Compound & Space group & Case & Theory & Result \\
\hline
CaMnO2 & Fd-3m & - & r2SCAN+U & principal component of the electric field gradient at the calcium site 1.28 ×10²¹ V/m²; electric field gradient asymmetry η at the calcium nucleus 0.00; Ca NQCC (absolute value) 1.26 MHz; highest Ca NQR frequency 0.270 MHz; principal component of the electric field gradient at the manganese site -0.85 ×10²¹ V/m²; electric field gradient asymmetry η at the manganese nucleus 0.06 \\
Y2Zn3Si & Pmc21 & - & r2SCAN & theoretical energy band gap 0.0 eV \\
strontianite (SrCO3) & Pnma & holes & HSE06 + SOC & S at carrier concentration 1e+18 cm⁻³ and T = 900 K 805 μV/K; S at carrier concentration 1e+19 cm⁻³ and T = 900 K 607 μV/K; S at carrier concentration 1e+20 cm⁻³ and T = 900 K 408 μV/K; S at carrier concentration 1e+21 cm⁻³ and T = 900 K 211 μV/K \\
ZrAu$_{4}$ & Pnma, no. 62 & - & HSE06 & theoretical energy band gap 0.0 eV \\